Task: estimate the derived from r2SCAN and from the RPA on formation and cohesion (on r2SCAN's orbitals) result for ordered In$_{0.5}$Ga$_{0.25}$Al$_{0.25}$As [I-4].
Answer: RPA–DFT formation energy discrepancy 0.03 eV per atom